| formula | space group | system | method | E_vac − E_F [eV] |
|---|---|---|---|---|
| Ba2Pd3 | Cmce | (010) surface | r2SCAN | 2.28 |
| Mg6Pt(221) slab | No. 63 | - | r2SCAN | 3.67 |
| PdNi4 | - | thin (110)-oriented layer, approximately 8 Å thick, {210} in cubic notation, with iron replacing the outermost nickel | PBEsol | 4.04 |
| Y5SnTe4(310) slab | No. 87 | - | r2SCAN | 3.19 |